crystal & space group & theory & remark & result \\
\hline
tetragonal AgAl8 & I4/mmm & r²SCAN & - & N(EF) 0.32 per eV per atom \\
hexagonal Nb2SSi & P63/mmc & PBEsol & without LO-TO splitting & highest-frequency Γ mode without LO–TO splitting 400 1/cm \\